Computed values

CsUS₃ (#148) by r²SCAN+rVV10 -> formation energy from the elements -1.61 eV/atom
vanadium(III) oxyfluoride (#14) by r2SCAN (remark: the magnetic order is undecided) -> site magnetic moment (max.) 1.53 μB, magnetisation μ0M 0.72 T, abs(P(EF)) 100 %, ferromagnetic stabilization energy relative to the lowest competing magnetic order 2 meV per magnetic atom